Calculated properties

Task: estimate the DFT-HSE06 result for paralstonite barium calcium carbonate.
Answer: ε∞ 2.61, refractive index 1.62, optical anisotropy Δn 0.140, normal-incidence reflectance below the band gap 0.056 and electronic dipole polarizability 11.1 Å³ per formula unit
As measured, BaCa(CO3)2 (P321) has a refractive index of 1.672 (paralstonite, at 589 nm, in the basal plane).

Q: What does DFT-HSE06 give for PdBaTeO6 (No. 149)?
A: The ε∞ is 4.09, the refractive index is 2.02, the optical anisotropy Δn is 0.375, the normal-incidence reflectance below the band gap is 0.115 and the electronic dipole polarizability is 16.7 Å³ per formula unit.

Q: What does r2SCAN and r2SCAN+rVV10 give for MgZnTe2 (P-4m2)?
A: The ε∞ is 6.26, the ionic permittivity is 2.51, the refractive index is 2.50, the optical anisotropy Δn is 0.031, the normal-incidence reflectance below the band gap is 0.184 and the electronic dipole polarizability is 18.7 Å³ per formula unit.

Q: What does DFT-r2SCAN give for Dy3NS3 (No. 62)?
A: The ε∞ is 6.43, the ionic permittivity is 11.9, the refractive index is 2.54, the optical anisotropy Δn is 0.045, the normal-incidence reflectance below the band gap is 0.189 and the electronic dipole polarizability is 22.5 Å³ per formula unit.

Task: estimate the DFT-HSE06 result for Au4CdK2S4 (No. 72).
Answer: ε∞ 5.03, refractive index 2.24, optical anisotropy Δn 0.261, normal-incidence reflectance below the band gap 0.147 and electronic dipole polarizability 37.7 Å³ per formula unit

Q: What does DFT-HSE06 give for NbAg3Te2S2 (No. 35)?
A: The ε∞ is 5.69, the refractive index is 2.39, the optical anisotropy Δn is 0.162, the normal-incidence reflectance below the band gap is 0.168 and the electronic dipole polarizability is 33.9 Å³ per formula unit.

Task: estimate the r2SCAN+D3 result for hexagonal perovskite Nb4Ba5O15.
Answer: ε∞ 4.66

Task: estimate the DFT-HSE06 result for C3H5CdNO2S (No. 19).
Answer: ε∞ 3.33, refractive index 1.83, optical anisotropy Δn 0.107, normal-incidence reflectance below the band gap 0.085 and electronic dipole polarizability 13.1 Å³ per formula unit

Q: What does DFT-HSE06 give for Mg(NO3)2·2H2O (No. 14)?
A: The ε∞ is 2.31, the refractive index is 1.52, the optical anisotropy Δn is 0.162, the normal-incidence reflectance below the band gap is 0.043 and the electronic dipole polarizability is 10.3 Å³ per formula unit.

Q: What does r2SCAN+U and HSE06 give for WMnSrBaO6 (No. 216) (remark: has imaginary modes)?
A: The ε∞ is 4.31, the refractive index is 2.08, the optical anisotropy Δn is 0.000, the normal-incidence reflectance below the band gap is 0.122, the electronic dipole polarizability is 16.9 Å³ per formula unit and the maximum polar-mode LO frequency ωLO is 743 cm-1.

Task: estimate the PBE0 result for dysprosium orthoniobate (DyNbO4) (No. 88).
Answer: ε∞ 4.13, minimum optical phonon frequency at q = 0 104 cm-1, highest phonon frequency at Γ with the non-analytical term correction 851 cm-1 and mean polar phonon frequency 182 cm-1

Q: What does DFT-HSE06 give for tetragonal yttrium oxide fluoride?
A: The ε∞ is 3.06, the refractive index is 1.75, the optical anisotropy Δn is 0.109, the normal-incidence reflectance below the band gap is 0.074 and the electronic dipole polarizability is 3.89 Å³ per formula unit.
Experimentally, YOF (P4/nmm) has a refractive index of 1.682 (tetragonal, at 589 nm, least principal value).

Task: estimate the r2SCAN and HSE06 result for cupric molybdate (CuMoO4) (No. 63).
Answer: ε∞ 3.92, ionic permittivity 3.21, refractive index 1.98, optical anisotropy Δn 0.145, normal-incidence reflectance below the band gap 0.108 and electronic dipole polarizability 9.01 Å³ per formula unit

Task: estimate the DFT-r2SCAN result for Al2TeO6 (No. 136).
Answer: ε∞ 3.54, ionic permittivity 6.16, refractive index 1.88, optical anisotropy Δn 0.071, normal-incidence reflectance below the band gap 0.094 and electronic dipole polarizability 9.48 Å³ per formula unit

Task: estimate the revPBE+D3 result for B1 magnesium monoxide.
Answer: ε∞ 3.17
In the lab, it shows an electronic permittivity of 3.01.

Q: What does DFT-r2SCAN give for caesium perchlorate (CsClO4) (No. 62)?
A: The ε∞ is 2.18, the ionic permittivity is 3.12, the refractive index is 1.48, the optical anisotropy Δn is 0.005, the normal-incidence reflectance below the band gap is 0.037 and the electronic dipole polarizability is 7.84 Å³ per formula unit.
Experimentally, it has a refractive index of 1.479 (at 589 nm).

Task: estimate the DFT-HSE06 result for Ba8In8O19 (Cm).
Answer: ε∞ 4.10, refractive index 2.03, optical anisotropy Δn 0.054, normal-incidence reflectance below the band gap 0.115 and electronic dipole polarizability 73.9 Å³ per formula unit

Task: estimate the DFT-r2SCAN result for cubic perovskite HgCsF3.
Answer: ε∞ 2.95, ionic permittivity 8.83, refractive index 1.72, optical anisotropy Δn 0.000, normal-incidence reflectance below the band gap 0.070 and electronic dipole polarizability 9.08 Å³ per formula unit

Task: estimate the r2SCAN+U and HSE06 result for CaBi2MnO6 (R3).
Answer: ε∞ 5.88, ionic permittivity 31.8, refractive index 2.42, optical anisotropy Δn 0.071, normal-incidence reflectance below the band gap 0.173 and electronic dipole polarizability 19.8 Å³ per formula unit

Task: estimate the r2SCAN and r2SCAN+rVV10 result for K3AuO (Pm-3m).
Answer: ε∞ 4.38, ionic permittivity 7.95, refractive index 2.09, optical anisotropy Δn 0.000, normal-incidence reflectance below the band gap 0.125 and electronic dipole polarizability 17.5 Å³ per formula unit

Task: estimate the DFT-HSE06 result for NH6InP2O6 (No. 186).
Answer: ε∞ 2.51, refractive index 1.58, optical anisotropy Δn 0.067, normal-incidence reflectance below the band gap 0.051 and electronic dipole polarizability 13.4 Å³ per formula unit

Q: What does r2SCAN and HSE06 give for Cu3YPb2Sr2O8 (No. 53) (remark: has imaginary modes)?
A: The ε∞ is 5.39, the refractive index is 2.32, the optical anisotropy Δn is 0.099, the normal-incidence reflectance below the band gap is 0.158, the electronic dipole polarizability is 32.5 Å³ per formula unit and the maximum polar-mode LO frequency ωLO is 676 cm-1.

Task: estimate the DFT-r2SCAN result for GaIrSe3 (Pnma).
Answer: ε∞ 8.41, ionic permittivity 1.72, refractive index 2.90, optical anisotropy Δn 0.483, normal-incidence reflectance below the band gap 0.237 and electronic dipole polarizability 20.9 Å³ per formula unit

Task: estimate the DFT-r2SCAN result for Ga2CaSb2O7 (No. 155).
Answer: ε∞ 3.59, ionic permittivity 10.9, refractive index 1.89, optical anisotropy Δn 0.159, normal-incidence reflectance below the band gap 0.095 and electronic dipole polarizability 21.0 Å³ per formula unit